Simulation summary

HSE06 predicts that tetragonal Li<sub>4</sub>Ba<sub>2</sub>TlBi<sub>3</sub> (P-4m2, #115) has a theoretical bandgap energy of 0.00 eV.
r2SCAN predicts that the (110) surface of orthorhombic CoGe<sub>2</sub> (cobalt digermanide) (Cmce, #64) (top layer Ge, then Co) has a direction-averaged surface stress (tensile positive) of 0.9 N/m.
r2SCAN+rVV10 predicts that monoclinic AuF<sub>5</sub> (gold pentafluoride) (C2/c, #15) has a DOS at E<sub>F</sub> with SOC of 0.59 per eV per atom.
r2SCAN+rVV10 predicts that C8H7BrO2 (P21) has a Br 4p PDOS per atom integrated over occupied states of 5.0 and an occupied Br 4p band centre relative to the VBM of -2.14 eV.
When InSb (F-43m) is measured, the zone-centre TO phonon is 180 cm⁻¹ (single crystal, 298 K, p-type, Raman backscattering). RPBE predicts that zinc-blende InSb (F-43m) has a Γ-point TO mode frequency of 158 1/cm.
HSE06 + SOC predicts that holes in laurionite-type lead hydroxyiodide has a Seebeck coefficient α for a doping density of 1e+18/cm³ at 900 K of 786 μV/K, a Seebeck coefficient α for a doping density of 1e+19/cm³ at 900 K of 588 μV/K, a Seebeck coefficient α for a doping density of 1e+20/cm³ at 900 K of 391 μV/K and a Seebeck coefficient α for a doping density of 1e+21/cm³ at 900 K of 204 μV/K.
r2SCAN+rVV10 gives Pmc21 InGaN2(100) [wurtzite (11-20)] on Pnma LaYO3(110) an ideal work of separation of 1.97 J/m2, a minimum interfacial distance of 1.88 Å and an interface dipole (ID) of 2.91 eV.
r2SCAN+rVV10 with HSE06 band edges gives a BaF<sub>2</sub>(111)/La<sub>2</sub>TiO<sub>5</sub>(001) junction a valence-band offset (BaF<sub>2</sub> minus La<sub>2</sub>TiO<sub>5</sub>) of -2.63 eV and a conduction-band offset (BaF<sub>2</sub> minus La<sub>2</sub>TiO<sub>5</sub>) of 1.11 eV.
r2SCAN gives rhombohedral BaNi<sub>6</sub>Al<sub>12</sub> (R-3m, #166) a real part of the dielectric function at 633 nm of -2.8 and an ε<sub>2</sub> at 633 nm of 28.
r2SCAN gives a neutral Ag monovacancy in monoclinic Y<sub>3</sub>Ag<sub>2</sub>Si<sub>4</sub> (C2/m, #12) (27-atom cell, from the pure elements) a defect formation energy of 0.79 eV.
r2SCAN predicts that CrMn2Zn (P4/mmm) has an E<sub>form</sub> of -0.06 eV atom⁻¹.
r2SCAN+rVV10 gives hexagonal KHg<sub>2</sub>O<sub>2</sub>I (P6<sub>2</sub>22, #180) an average Bader charge of K of 0.85 e, an average Bader charge of Hg of 0.87 e, an average Bader charge of O of -1.00 e and an average Bader charge of I of -0.58 e.
r2SCAN+U gives a substitutionally disordered alloy of V<sub>0.65</sub>Ti<sub>0.35</sub>O<sub>2</sub> (Pnma, #62) a ΔH<sub>mix</sub> of -2.2 meV per atom, a symmetric Margules parameter W of -0.029 eV per shared site, a spin magnetisation per atom of 0.22 μB per atom, a crystallographic density D<sub>x</sub> of 4.14 g/cm³ and a relative volume of mixing ΔV<sub>mix</sub>/V<sub>Vegard</sub> of 0.0 %.
r2SCAN gives orthorhombic CeAmS<sub>3</sub> (Pnma, #62) an E<sub>form</sub> of -2.21 eV atom⁻¹.
r2SCAN gives cubic Ho<sub>3</sub>ScO<sub>6</sub> (Ia-3, #206) a crystallographic density D<sub>x</sub> of 7.60 g/cm³ and a decomposition energy ΔE<sub>d</sub> (compound minus competing phases) of 26 meV per atom.
r2SCAN+rVV10 gives rhombohedral Li<sub>2</sub>TeI<sub>6</sub> (R-3, #148) a convex hull distance ΔE<sub>hull</sub> of 0.0 meV per atom, an E<sub>coh</sub> of 2.31 eV atom⁻¹, a crystallographic density D<sub>x</sub> of 4.79 g/cm³ and an energy of formation including the spin-orbit interaction of -0.690 eV atom⁻¹.
r2SCAN+rVV10 gives rhombohedral ScSbSi<sub>2</sub>S<sub>6</sub> (R3, #146) a theoretical bandgap energy of 1.65 eV.
MACE-MPA-0 (machine-learned potential) gives monoclinic MgRuPb<sub>2</sub>O<sub>6</sub> (C2/m, #12) a shear modulus (VRH average) of 46.42 GPa, an E<sub>VRH</sub> of 122.6 GPa, a Poisson's ratio (Voigt–Reuss–Hill average) of 0.320, a longitudinal sound velocity v<sub>l</sub> (polycrystalline) of 4.611 km/s, a transverse acoustic velocity v<sub>T</sub> in polycrystalline form of 2.373 km/s and an elastic Debye temperature θ<sub>D</sub> of 338.1 K.
r2SCAN gives tetragonal Mg<sub>3</sub>VRh<sub>4</sub> (P4/mmm, #123) a V 3d partial density of states at the Fermi level per eV per V atom of 1.40 and a Rh 4d partial density of states at the Fermi level per eV per Rh atom of 0.48.
r2SCAN predicts that tetragonal Mg<sub>4</sub>RhZn<sub>3</sub> (P4/mmm, #123) has a real part of the dielectric function at 633 nm of -21 and an ε<sub>2</sub> at 633 nm of 15.
r2SCAN predicts that orthorhombic Ca<sub>4</sub>AlGe<sub>3</sub> (Pmm2, #25) (remark: metallic, and in good metals electrons carry most of the heat) has a Pugh ratio (K/G) of 1.32, a compressional wave velocity of 5.44 km/s, a transverse speed of sound of 3.34 km/s, an average sound velocity of 3.69 km/s, a Debye temperature of 373 K and a minimum lattice thermal conductivity of 0.78 W/m-K.
r2SCAN gives Ag2GaAl3 (P21/m) an ε<sub>2</sub>^inter(0.5 eV) of 70, an ε<sub>2</sub>^inter(0.75 eV) of 51, an ε<sub>2</sub>^inter(1 eV) of 50, an ε<sub>2</sub>^inter(1.25 eV) of 57, an ε<sub>2</sub>^inter(1.5 eV) of 48 and an ε<sub>2</sub>^inter(2 eV) of 35.
r2SCAN + SOC predicts that electrons as charge carriers in tetragonal In<sub>2</sub>SbP (I-42d, #122) (remark: The undoped crystal's own electrons and holes change the coefficient by 10 μV/K or more up to 10¹⁸ per cm³ at 900 K, and the second set's often at heavier doping and lower temperature too. Those values hang on the gap, and on giving electrons and holes the same relaxation time. r2SCAN usually makes a gap too narrow. HSE06 gives these bands a gap of 0.69 eV) has a Seebeck coefficient α for a doping density of 1e+18/cm³ at 900 K of -206 μV/K and a Seebeck coefficient α for a doping density of 1e+19/cm³ at 900 K of -119 μV/K.
r2SCAN predicts that the (111) surface of Ca3SnS4 (P4/mmm) (ending in half a plane of SnS over CaS) has a shift of the outer Sn atoms toward the vacuum, relative to the slab midplane of 0.09 Å and a shift of the outer S atoms toward the vacuum, relative to the slab midplane of 0.06 Å.